First-principles data

## Ti4O3N [Pm-3m]
r2SCAN results
unscreened intraband plasma energy: 6.51 eV
lowest plasmon excitation energy: 4.22 eV
energy width of the transparent range above the plasmon: 0.72 eV
plasmonic figure of merit −ε′/ε″ at 633 nm: 1.9
opaque-surface solar absorptance α_sol: 17 %
daylight transmittance of a 10 nm film: 40 %

## TaVIrPt [Pmmm]
r2SCAN results
unscreened intraband plasma energy: 4.61 eV
minimum principal-axis bare plasma energy ħω_p,min: 4.34 eV
lowest plasmon excitation energy: 14.31 eV
opaque-surface solar absorptance α_sol: 41 %
daylight transmittance of a 10 nm film: 15 %
spectral extent of optical hyperbolicity: 0.00 eV

## CaNi2Al9 [I41/amd]
r2SCAN results
unscreened intraband plasma energy: 3.26 eV
minimum principal-axis bare plasma energy ħω_p,min: 3.02 eV
lowest plasmon excitation energy: 15.82 eV
plasmonic figure of merit −ε′/ε″ at 633 nm: 0.43
opaque-surface solar absorptance α_sol: 30 %
daylight transmittance of a 10 nm film: 16 %

## Pd2RhTe6 [C2/m]
r²SCAN+rVV10 results
unscreened intraband plasma energy: 3.12 eV
minimum principal-axis bare plasma energy ħω_p,min: 2.81 eV
lowest plasmon excitation energy: 18.10 eV
plasmonic figure of merit −ε′/ε″ at 633 nm: 0.17
opaque-surface solar absorptance α_sol: 39 %
daylight transmittance of a 10 nm film: 21 %

## Sr3Pd7In2 [R-3m]
r2SCAN results
unscreened intraband plasma energy: 3.57 eV
minimum principal-axis bare plasma energy ħω_p,min: 2.93 eV
lowest plasmon excitation energy: 7.62 eV
plasmonic figure of merit −ε′/ε″ at 633 nm: 0.19
opaque-surface solar absorptance α_sol: 40 %
daylight transmittance of a 10 nm film: 29 %

## Y3AgGa2 [P-3m1]
r2SCAN results
unscreened intraband plasma energy: 2.51 eV
minimum principal-axis bare plasma energy ħω_p,min: 2.24 eV
lowest plasmon excitation energy: 12.66 eV
opaque-surface solar absorptance α_sol: 46 %
daylight transmittance of a 10 nm film: 22 %
spectral extent of optical hyperbolicity: 0.00 eV

## Zr2Mo [Cmcm]
r2SCAN results
unscreened intraband plasma energy: 4.75 eV
minimum principal-axis bare plasma energy ħω_p,min: 3.75 eV
lowest plasmon excitation energy: 17.71 eV
plasmonic figure of merit −ε′/ε″ at 633 nm: 0.07
opaque-surface solar absorptance α_sol: 37 %
daylight transmittance of a 10 nm film: 22 %

## rock-salt YbSe [Fm-3m]
r²SCAN+rVV10 results
unscreened intraband plasma energy: 1.23 eV
lowest plasmon excitation energy: 12.43 eV
opaque-surface solar absorptance α_sol: 73 %
daylight transmittance of a 10 nm film: 73 %
mean imaginary part of the interband dielectric function from 800 to 2500 nm: 12

## Ca3Au4In2 [C2/m]
r2SCAN results
unscreened intraband plasma energy: 4.27 eV
minimum principal-axis bare plasma energy ħω_p,min: 3.08 eV
lowest plasmon excitation energy: 10.92 eV
plasmonic figure of merit −ε′/ε″ at 633 nm: 0.19
opaque-surface solar absorptance α_sol: 36 %
daylight transmittance of a 10 nm film: 29 %

## Ba2Au5Zn5 [Amm2]
r2SCAN results
unscreened intraband plasma energy: 3.68 eV
minimum principal-axis bare plasma energy ħω_p,min: 3.07 eV
plasmonic figure of merit −ε′/ε″ at 633 nm: 0.55
opaque-surface solar absorptance α_sol: 34 %
daylight transmittance of a 10 nm film: 29 %
spectral extent of optical hyperbolicity: 0.00 eV

## BaPtGa6 [P4/mmm]
r2SCAN results
unscreened intraband plasma energy: 4.92 eV
minimum principal-axis bare plasma energy ħω_p,min: 3.14 eV
lowest plasmon excitation energy: 12.81 eV
plasmonic figure of merit −ε′/ε″ at 633 nm: 0.25
opaque-surface solar absorptance α_sol: 38 %
daylight transmittance of a 10 nm film: 27 %

## Ir3PdGe4 [Pm]
r2SCAN results
unscreened intraband plasma energy: 3.91 eV
minimum principal-axis bare plasma energy ħω_p,min: 2.18 eV
lowest plasmon excitation energy: 20.76 eV
opaque-surface solar absorptance α_sol: 52 %
daylight transmittance of a 10 nm film: 27 %
spectral extent of optical hyperbolicity: 0.01 eV